Calculated properties

At the r2SCAN level, Mg$_{5}$TiIn$_{2}$ [#38] shows an E_above_hull of 38 meV per atom, a cohesive energy E$_{c}$ of 2.34 eV per atom, a DOS(E$_{F}$) of 0.36 per eV per atom, an unrenormalised electronic heat capacity coefficient of 6.72 mJ/(mol K²) and a D$_{calc}$ of 3.91 g cm⁻³.
According to PET-OMAD-S (machine-learned potential), Ti$_{2}$MoPt [#225] has a lowest zone-centre optic mode frequency (negative when imaginary) of 173.1 cm^-1, a mean linear thermal expansivity at 300 K of 8.407 10⁻⁶/K, a heat-capacity-weighted average of the mode Grüneisen parameters at 300 K of 1.853, an isobaric heat capacity at 300 K of 94.00 J/(mol K) and an entropy at 298.15 K of 119.56 J/(mol K).
According to r2SCAN, YTaGa [#129] has an E_above_hull of 82 meV per atom, a cohesive energy E$_{c}$ of 5.40 eV per atom, a DOS(E$_{F}$) of 0.36 per eV per atom, an unrenormalised electronic heat capacity coefficient of 2.52 mJ/(mol K²), a D$_{calc}$ of 8.63 g cm⁻³ and an E$_{form}$ (SOC) of -0.429 eV per atom.
At the PBEsol+DMFT level, Zr$_{4}$MoN$_{4}$ [#87] shows a Sommerfeld coefficient γ of 5.994 mJ/(mol K²).
According to r2SCAN, Y$_{2}$CoIrGa$_{4}$ [#38] has an E_above_hull of 54 meV per atom, a cohesive energy E$_{c}$ of 4.59 eV per atom, a DOS(E$_{F}$) of 0.68 per eV per atom, an unrenormalised electronic heat capacity coefficient of 12.80 mJ/(mol K²), a D$_{calc}$ of 8.25 g cm⁻³ and an E$_{form}$ (SOC) of -0.661 eV per atom.
At the PET-OMAD-S (machine-learned potential) level, WMo$_{2}$Si$_{6}$ [#21] shows a lowest zone-centre optic mode frequency (negative when imaginary) of 160.2 cm^-1, a mean linear thermal expansivity at 300 K of 7.594 10⁻⁶/K, a heat-capacity-weighted average of the mode Grüneisen parameters at 300 K of 1.757, an isobaric heat capacity at 300 K of 194.58 J/(mol K) and an entropy at 298.15 K of 192.15 J/(mol K).
At the r2SCAN level, ordered In$_{0.75}$Al$_{0.25}$N [#8] shows a heat capacity C$_{v}$ at 50 K of 6.8 J/(mol K), a heat capacity C$_{v}$ at 100 K of 15.6 J/(mol K), a heat capacity C$_{v}$ at 200 K of 28.6 J/(mol K), a heat capacity C$_{v}$ at 298 K of 37.0 J/(mol K), a heat capacity C$_{v}$ at 600 K of 45.8 J/(mol K) and a heat capacity C$_{v}$ at 1000 K of 48.4 J/(mol K).
According to r²SCAN+rVV10, Sr$_{5}$Ag$_{2}$Bi$_{5}$ [#12] has an E_above_hull of 34 meV per atom, a cohesive energy E$_{c}$ of 3.23 eV per atom, a DOS(E$_{F}$) of 0.34 per eV per atom, an unrenormalised electronic heat capacity coefficient of 9.6 mJ/(mol K²), a D$_{calc}$ of 7.17 g cm⁻³ and an E$_{form}$ (SOC) of -0.820 eV per atom.